SrSe2O5 in P-1 was studied in DFT (r2SCAN), where its F_vib including zero-point energy at 50 K equals 62 meV/atom, its F_vib including zero-point energy at 100 K equals 59 meV/atom, its F_vib including zero-point energy at 200 K equals 46 meV/atom, its F_vib including zero-point energy at 298 K equals 25 meV/atom, its F_vib including zero-point energy at 600 K equals -77 meV/atom and its F_vib including zero-point energy at 1000 K equals -267 meV/atom.
Within DFT (r2SCAN), K(H3PO4)(H2PO4) in P21/c is found to have a F_vib including zero-point energy at 50 K of 151 meV/atom, a F_vib including zero-point energy at 100 K of 149 meV/atom, a F_vib including zero-point energy at 200 K of 141 meV/atom, a F_vib including zero-point energy at 298 K of 127 meV/atom, a F_vib including zero-point energy at 600 K of 61 meV/atom and a F_vib including zero-point energy at 1000 K of -70 meV/atom.
KNa2YSi6O15 in Imma was studied in DFT (r2SCAN), where its F_vib including zero-point energy at 50 K equals 89 meV/atom, its F_vib including zero-point energy at 100 K equals 87 meV/atom, its F_vib including zero-point energy at 200 K equals 79 meV/atom, its F_vib including zero-point energy at 298 K equals 65 meV/atom, its F_vib including zero-point energy at 600 K equals -11 meV/atom and its F_vib including zero-point energy at 1000 K equals -164 meV/atom.